With hybrid DFT (HSE06), we obtain for Al3InN4 [Pmn2_1, No. 31] a net magnetic moment of 0.00 μB per formula unit.

With hybrid DFT (HSE06), we obtain for zircon-type HfSiO4 a magnetic moment per formula unit of 0.00 μB.

Calculations on GaLiH4 [Cmcm, No. 63] with r2SCAN+rVV10 yield a total spin moment of 0.00 μB/formula unit.

Calculations on TiCrNaS4 [Cm, No. 8] with DFT (LDA) (remark: other calculations of this phase find no net moment) yield a magnetic moment of 3.00 μB per formula unit.

With DFT (PBEsol), we obtain for TbMn2Si2 [I4/mmm] (remark: not the ground state) a net magnetic moment of 9.47 μB per formula unit.

Calculations on V4HfSe10 [P-3m1, No. 164] with DFT (PBEsol) (remark: another spin order may be lower) yield a total spin moment of 4.16 μB per formula unit.

With r2SCAN+U, we obtain for palmierite-type V2Pb3O8 a total magnetic moment of 0.00 μB per formula unit.

Calculations on Ba3SrNb2O9 [P-3m1] with DFT (r2SCAN) yield a net magnetic moment of 0.00 μB per formula unit.

Calculations on RuLi3 [P6_3/mmc, No. 194] with HSE03 (remark: another spin order may be lower) yield a net magnetic moment per f.u. of 1.13 Bohr magnetons.

With DFT (LDA), we obtain for RuNaF6 [P312, No. 149] (remark: another spin order may be lower) a magnetic moment of 3.00 μB/formula unit.

Calculations on TaPb2CeO6 [R3, No. 146] with DFT (LDA) (remark: another spin order may be lower) yield a net magnetic moment of 0.99 μB/formula unit.

With r2SCAN+rVV10, we obtain for NbI4Br [Pmmn, No. 59] a magnetic moment of 0.00 μB per formula unit.

With DFT (r2SCAN), we obtain for YCaSiBO6 [Cm, No. 8] a magnetic moment of 0.00 μB per formula unit.

With r2SCAN+rVV10, we obtain for GaAgTeSe [Cc, No. 9] a total magnetic moment per formula unit of 0.00 μB.

Calculations on Si3P2 [P2_1/m, No. 11] with DFT (r2SCAN) yield a total magnetic moment of 0.00 μB per formula unit.

With DFT (r2SCAN), we obtain for Zn4Pd3 [R-3m, No. 166] a net magnetic moment per f.u. of 0.00 Bohr magnetons.

With DFT (PBEsol), we obtain for CoCsBr3 [Pm-3m, No. 221] (remark: not the ground state) a magnetic moment of 2.39 μB per formula unit.

Calculations on La2Ge2Br [R-3m, No. 166] with r2SCAN+rVV10 yield a magnetic moment of 0.00 μB/formula unit.

Calculations on BaMnZnF6 [P312] with PBEsol+SOC yield a net magnetic moment of 5.00 μB per formula unit.

Calculations on Mn3Ni2 [P4/mmm] with AM05 yield a total spin moment per formula unit of 11.92 μB.

With DFT (r2SCAN), we obtain for V2TiSi3 [P6_3/mmc, No. 194] a total magnetic moment of 0.00 μB per formula unit.

Calculations on Al3Fe [P4_2/mnm, No. 136] with DFT (r2SCAN) yield a total magnetic moment of 0.00 μB/formula unit.

Calculations on AlB2-type MnB2 [P6/mmm, No. 191] with BLYP (remark: not the ground state) yield a net magnetic moment of 2.01 μB/formula unit.

Calculations on CoTiGe [P-62m, No. 189] with DFT (r2SCAN) (remark: other calculations of this phase find no net moment) yield a net moment of 0.56 μB/formula unit.

With r2SCAN+rVV10, we obtain for CaCs2GeBr6 [R-3, No. 148] a net magnetic moment of 0.00 μB per formula unit.

With r2SCAN+rVV10, we obtain for Au5Mn [Cmmm, No. 65] (remark: other calculations of this phase find no net moment) a magnetic moment per formula unit of 4.55 μB.

Calculations on PdPt2Si [Cmcm, No. 63] with DFT (r2SCAN) yield a net magnetic moment of 0.00 μB per formula unit.

With r2SCAN+rVV10, we obtain for CaCd2P2 [P-3m1] a magnetic moment of 0.00 μB per formula unit.

Calculations on FeAlNa2O4 [P2/m, No. 10] with mTASK yield a net moment of 0.00 μB/formula unit.

Calculations on AlFeAc2O6 [Fm-3m, No. 225] with DFT (r2SCAN) yield a magnetic moment of 0.00 μB/formula unit.

Calculations on AlTiI6 [R3, No. 146] with rVV10 (remark: another spin order may be lower) yield a net magnetic moment per f.u. of 1.00 Bohr magnetons.

Calculations on CaBa2 [P-3m1, No. 164] with r2SCAN+rVV10 (remark: the magnetic order is undecided) yield a total spin moment of 1.20 μB/formula unit.